DFT results

| Formula | Space group | Theory | Maximum clamped Pockels coefficient r^S [pm/V] | Maximum clamped electro-optic figure of merit n³r [pm/V] | Maximum ratio of clamped n³r to the dielectric constant in the field direction [pm/V] |
|---|---|---|---|---|---|
| Cd₃PCl₃ | Pm, monoclinic | at 0 K, r²SCAN | 6.75 | 53.4 | 7.21 |